tetragonal K$_2$CuP$_2$O$_7$ (P-42$_1$m) was studied in r²SCAN and HSE06, where its elastic constant C$_{11}$ equals 136 GPa, its elastic constant C$_{12}$ equals 49.1 GPa, its elastic constant C$_{13}$ equals 25.1 GPa, its elastic constant C$_{33}$ equals 58.6 GPa, its elastic constant C$_{44}$ equals 20.5 GPa and its elastic constant C$_{66}$ equals 46.0 GPa.
orthorhombic BaCa$_6$Mg$_6$ (Immm) was studied in r2SCAN meta-GGA, where its elastic constant C$_{44}$ equals 9.0 GPa, its elastic constant C$_{55}$ equals 8.5 GPa and its elastic constant C$_{66}$ equals 13.1 GPa.
CrVF5 (C2/c) was studied in r²SCAN+U, where its elastic constant C$_{11}$ equals 226 GPa, its elastic constant C$_{12}$ equals 12.5 GPa, its elastic constant C$_{13}$ equals 61.6 GPa, its elastic constant C$_{22}$ equals 162 GPa, its elastic constant C$_{23}$ equals 57.6 GPa and its elastic constant C$_{33}$ equals 118 GPa.
Within r2SCAN meta-GGA, orthorhombic Nb$_6$Mn$_5$Fe (Immm) is found to have an elastic constant C$_{11}$ of 348 GPa, an elastic constant C$_{12}$ of 129 GPa, an elastic constant C$_{13}$ of 192 GPa, an elastic constant C$_{22}$ of 413 GPa, an elastic constant C$_{23}$ of 130 GPa and an elastic constant C$_{33}$ of 346 GPa.
Within r²SCAN+U, monoclinic NiMnV$_4$O$_{12}$ (C2) is found to have an elastic constant C$_{44}$ of 26.8 GPa, an elastic constant C$_{55}$ of 32.7 GPa, an elastic constant C$_{66}$ of 45.0 GPa, an elastic constant C$_{15}$ of -0.8 GPa, an elastic constant C$_{25}$ of -5.9 GPa and an elastic constant C$_{35}$ of -0.6 GPa.
hexagonal ScRh$_6$Ge$_4$ (P-6m2) was studied in r2SCAN meta-GGA, where its elastic constant C$_{11}$ equals 299 GPa, its elastic constant C$_{12}$ equals 146 GPa, its elastic constant C$_{13}$ equals 164 GPa, its elastic constant C$_{33}$ equals 265 GPa and its elastic constant C$_{44}$ equals 88.6 GPa.
orthorhombic Ba$_3$MgGeN$_4$ (Pnna) was studied in r2SCAN meta-GGA, where its elastic constant C$_{11}$ equals 132 GPa, its elastic constant C$_{12}$ equals 41.5 GPa, its elastic constant C$_{13}$ equals 59.0 GPa, its elastic constant C$_{22}$ equals 160 GPa, its elastic constant C$_{23}$ equals 19.2 GPa and its elastic constant C$_{33}$ equals 113 GPa.
Within r²SCAN+U, monoclinic MgV$_4$O$_8$ (Cm) is found to have an elastic constant C$_{46}$ of 0.4 GPa.
Within r2SCAN meta-GGA, rhombohedral CaMgTi$_2$O$_6$ (R3) is found to have an elastic constant C$_{15}$ of 17.0 GPa.
HP-LaPtSn was studied in r2SCAN meta-GGA, where its elastic constant C$_{11}$ equals 154 GPa, its elastic constant C$_{12}$ equals 58.4 GPa, its elastic constant C$_{13}$ equals 80.0 GPa, its elastic constant C$_{33}$ equals 166 GPa and its elastic constant C$_{44}$ equals 51.3 GPa.
rhombohedral NdMo$_6$Se$_8$ (R-3) was studied in r2SCAN meta-GGA, where its elastic constant C$_{11}$ equals 108 GPa, its elastic constant C$_{12}$ equals 47.4 GPa, its elastic constant C$_{13}$ equals 51.4 GPa, its elastic constant C$_{33}$ equals 203 GPa, its elastic constant C$_{44}$ equals 42.8 GPa and its elastic constant C$_{14}$ equals 6.7 GPa.
Within r2SCAN meta-GGA, Y4AuSeS2 (P2/m) is found to have an elastic constant C$_{44}$ of 58.7 GPa, an elastic constant C$_{55}$ of 56.4 GPa, an elastic constant C$_{66}$ of 41.7 GPa, an elastic constant C$_{15}$ of -19.0 GPa, an elastic constant C$_{25}$ of 25.9 GPa and an elastic constant C$_{35}$ of -2.6 GPa.
Within r2SCAN meta-GGA, monoclinic AgAu$_4$In (C2/m) is found to have an elastic constant C$_{11}$ of 159 GPa, an elastic constant C$_{12}$ of 117 GPa, an elastic constant C$_{13}$ of 105 GPa, an elastic constant C$_{22}$ of 155 GPa, an elastic constant C$_{23}$ of 117 GPa and an elastic constant C$_{33}$ of 161 GPa.
Within r2SCAN meta-GGA, monoclinic Ca$_7$Ge$_2$NbN$_9$ (P2$_1$/m) is found to have an elastic constant C$_{46}$ of 11.3 GPa.
Ba8RhPd2Ag (P2/m) was studied in r2SCAN meta-GGA, where its elastic constant C$_{11}$ equals 26.3 GPa, its elastic constant C$_{12}$ equals 11.5 GPa, its elastic constant C$_{13}$ equals 14.2 GPa, its elastic constant C$_{22}$ equals 29.0 GPa, its elastic constant C$_{23}$ equals 15.4 GPa and its elastic constant C$_{33}$ equals 30.4 GPa.
Within r2SCAN meta-GGA, orthorhombic ZrMn$_2$SiC (Cmcm) is found to have an elastic constant C$_{11}$ of 262 GPa, an elastic constant C$_{12}$ of 121 GPa, an elastic constant C$_{13}$ of 119 GPa, an elastic constant C$_{22}$ of 231 GPa, an elastic constant C$_{23}$ of 75.4 GPa and an elastic constant C$_{33}$ of 362 GPa.
trigonal Nb$_3$Fe$_8$Ir (P3m1) was studied in r2SCAN meta-GGA, where its elastic constant C$_{11}$ equals 313 GPa, its elastic constant C$_{12}$ equals 126 GPa, its elastic constant C$_{13}$ equals 102 GPa, its elastic constant C$_{33}$ equals 292 GPa, its elastic constant C$_{44}$ equals 69.2 GPa and its elastic constant C$_{14}$ equals -5.3 GPa.
Within r2SCAN meta-GGA, Sr(OH)Br (C2/m) is found to have an elastic constant C$_{44}$ of 7.8 GPa, an elastic constant C$_{55}$ of 12.9 GPa, an elastic constant C$_{66}$ of 9.3 GPa, an elastic constant C$_{15}$ of 4.7 GPa, an elastic constant C$_{25}$ of 1.2 GPa and an elastic constant C$_{35}$ of 1.3 GPa.
MgCo2Mn4O12 (C2) was studied in r²SCAN+U+rVV10 (remark: elastically unstable), where its elastic constant C$_{44}$ equals -20.7 GPa, its elastic constant C$_{55}$ equals 18.0 GPa, its elastic constant C$_{66}$ equals 137 GPa, its elastic constant C$_{15}$ equals 2.1 GPa, its elastic constant C$_{25}$ equals 2.4 GPa and its elastic constant C$_{35}$ equals -0.2 GPa.
Within r2SCAN meta-GGA, tetragonal Y$_3$RuZn$_2$ (P4/mmm) is found to have an elastic constant C$_{11}$ of 134 GPa, an elastic constant C$_{12}$ of 57.0 GPa, an elastic constant C$_{13}$ of 54.8 GPa, an elastic constant C$_{33}$ of 103 GPa, an elastic constant C$_{44}$ of 42.2 GPa and an elastic constant C$_{66}$ of 43.4 GPa.
Within r2SCAN meta-GGA, tetragonal ScRhGaAl$_4$ (P4/mmm) is found to have an elastic constant C$_{11}$ of 223 GPa, an elastic constant C$_{12}$ of 37.5 GPa, an elastic constant C$_{13}$ of 63.4 GPa, an elastic constant C$_{33}$ of 205 GPa, an elastic constant C$_{44}$ of 73.0 GPa and an elastic constant C$_{66}$ of 49.1 GPa.
Within r2SCAN meta-GGA, PtAgZn4 (C2/m) is found to have an elastic constant C$_{11}$ of 191 GPa, an elastic constant C$_{12}$ of 93.6 GPa, an elastic constant C$_{13}$ of 94.5 GPa, an elastic constant C$_{22}$ of 175 GPa, an elastic constant C$_{23}$ of 110 GPa and an elastic constant C$_{33}$ of 167 GPa.
Within r2SCAN meta-GGA, orthorhombic VP$_3$ (Imm2) is found to have an elastic constant C$_{11}$ of 206 GPa, an elastic constant C$_{12}$ of 36.0 GPa, an elastic constant C$_{13}$ of 99.2 GPa, an elastic constant C$_{22}$ of 286 GPa, an elastic constant C$_{23}$ of 56.2 GPa and an elastic constant C$_{33}$ of 331 GPa.
monoclinic Mg$_4$Ir$_2$B$_3$ (C2/m) was studied in r2SCAN meta-GGA, where its elastic constant C$_{46}$ equals 4.8 GPa.